crystal  symmetry  theory  conventional cell volume [Å³]  number of formula units Z
lithium zinc niobium oxide Li₃ZnNb₄O₁₂  P1  r2SCAN  215.0  1